First-principles data

* I-42d AgInTe2 (001) deposited on F-43m SiGe (110): r2SCAN+rVV10 with HSE06 band edges valence offset (film less substrate) -0.14 eV, conduction offset (film less substrate) -0.36 eV